At the HSE level, a native O interstitial (O_i) in polar orthorhombic hafnium oxide (No. 29) (remark: shallow levels aren't counted) shows a most negative stable charge state of -2 e. At the HSE level, the Zn-Mg pair (Zn_Ga–Mg_Ga) in GaAs (gallium arsenide) (remark: shallow levels aren't counted) shows a most negative stable charge state of -2 e. At the HSE level, the vacancy-F pair (Va_O–F_O) in alpha-quartz germanium dioxide (No. 152) (remark: shallow levels aren't counted) shows a most negative stable charge state of -1 e. According to HSE, the F-Ga pair (F_i–Ga_Zr) in monoclinic zirconia (remark: shallow levels aren't counted) has a most negative stable charge state of -2 e. At the HSE level, the B-As pair (B_Ga–As_N) in GaN (gallium nitride) (remark: shallow levels aren't counted) shows a most negative stable charge state of 0 e. At the HSE level, the vacancy-Be pair (Va_As–Be_B) in cubic boron arsenide (remark: Be_B–v_As(-1) can rearrange into a lower defect; Be_B–v_As can rearrange into a lower defect; shallow levels aren't counted) shows a most negative stable charge state of -1 e. According to HSE, N on O's site next to Ti on Hf's site in HfSiO4 (I41/amd) (remark: shallow levels aren't counted) has a most negative stable charge state of -3 e. According to HSE, the Y-Mg pair (Y_Zr–Mg_Hf) in ordered Hf0.5Zr0.5O2 (No. 7) (chemically ordered alloy) (remark: shallow levels aren't counted) has a most negative stable charge state of -3 e.